Simulation summary

CrVO4-type TiPO4 in Cmcm, No. 63 by r²SCAN+U => largest local moment 0.70 Bohr magnetons, Js 0.00 T, E(lowest non-FM order) − E(FM) -20 meV per magnetic atom
Ni4Ta2O9 in P-3c1, No. 165 by r2SCAN meta-GGA => largest local moment 1.63 Bohr magnetons, Js 0.00 T, E(lowest non-FM order) − E(FM) -13 meV per magnetic atom
LiV2Mo2O8(AsO4) in P21/c by r²SCAN+rVV10 => largest local moment 1.41 Bohr magnetons, Js 0.00 T, E(lowest non-FM order) − E(FM) -5 meV per magnetic atom
ZrTiO3 in Cc by r²SCAN+U (remark: the magnetic order is undecided) => largest local moment 1.19 Bohr magnetons, Js 0.10 T, E(lowest non-FM order) − E(FM) -15 meV per magnetic atom
LuIrO4 in C2/m, No. 12 by r2SCAN meta-GGA => largest local moment 0.74 Bohr magnetons, Js 0.00 T, E(lowest non-FM order) − E(FM) -78 meV per magnetic atom
V5ZnGa4 in P4/mmm, No. 123 by r2SCAN meta-GGA => largest local moment 1.77 Bohr magnetons, Js 0.00 T, abs((N_↑ − N_↓)/(N_↑ + N_↓)) at EF 0.00 %, E(lowest non-FM order) − E(FM) -112 meV per magnetic atom
Cu5MnFe4In10O25 in Amm2, No. 38 by r²SCAN+U (remark: the magnetic order is undecided) => largest local moment 3.84 Bohr magnetons, Js 0.08 T, E(lowest non-FM order) − E(FM) -191 meV per magnetic atom
WMoO4 in Cmmm by r²SCAN+U => largest local moment 1.74 Bohr magnetons, Js 0.66 T, E(lowest non-FM order) − E(FM) 18 meV per magnetic atom
Fe2Ga2Ge3 in Amm2, No. 38 by r2SCAN meta-GGA => largest local moment 2.88 Bohr magnetons, Js 0.49 T, abs((N_↑ − N_↓)/(N_↑ + N_↓)) at EF 39 %
Co2GeO4 in Fd-3m by r²SCAN+U (remark: the magnetic order is undecided) => largest local moment 2.62 Bohr magnetons, Js 0.97 T, E(lowest non-FM order) − E(FM) 0.0 meV per magnetic atom; vs expt.: ordered moment = 3.2 μB (cubic, for Co, 4.2 K)
SmVSb3 in Pbcm by DFT (PBEsol) (remark: 4f moments left out) => largest local moment 0.79 Bohr magnetons, Js 0.00 T, abs((N_↑ − N_↓)/(N_↑ + N_↓)) at EF 0.00 %, E(lowest non-FM order) − E(FM) -7 meV per magnetic atom
Fe3Ir5B2 in P4/mbm by r2SCAN meta-GGA => largest local moment 3.51 Bohr magnetons, Js 1.17 T, abs((N_↑ − N_↓)/(N_↑ + N_↓)) at EF 15 %, E(lowest non-FM order) − E(FM) 23 meV per magnetic atom